Calculated properties

We ran GGA-PBEsol on silicon carbide (P-6m2) and found that its cell volume is 17.89 Å³, its number of formula units Z is 1 and its volume per atom is 8.946 Å³.
When Cd4SeS2Te (Pm) is calculated with Stillinger-Weber (force field), the cell volume is 221.1 Å³ and the number of formula units Z is 1.
When SrCaPt2Ge2Si4 (Amm2) is calculated with r²SCAN, the cell volume (20 atoms) is 376.1 Å³.
We ran r²SCAN on Y4Fe4Al (C2/m) and found that its cell volume (18 atoms) is 377.5 Å³.
When RhPSe (P213) is calculated with r2SCAN+rVV10, the cell volume (12 atoms) is 196.0 Å³ and the volume per atom is 16.34 Å³.
We ran PET-MAD-S 1.6 (machine-learned potential) on Ti10B5CSi4 (Pm) and found that its cell volume is 264.6 Å³ and its number of formula units Z is 1.
We ran r²SCAN on YPt2In (Fm-3m) and found that its cell volume is 309.1 Å³ and its number of atoms in the cell is 16.
We ran GGA-PBE on MgCuF3 (P2/m) and found that its cell volume (Z = 1) is 66.89 Å³.
We ran r²SCAN on Mo3Pt2N (P4132) and found that its cell volume (Z = 4) is 321.8 Å³ and its volume per atom is 13.41 Å³.
We ran r²SCAN on alpha-thorium dicarbide (C2/c) and found that its cell volume is 188.2 Å³ and its number of formula units Z is 4.
When rock-salt indium monotelluride is calculated with PBE+D3, the cell volume is 244.7 Å³ and the number of atoms in the cell is 8.
We ran PET-OMat-S (machine-learned potential) on Cu8Ti3 (C2/m) and found that its cell volume is 287.9 Å³, its number of formula units Z is 2 and its volume per atom is 13.09 Å³.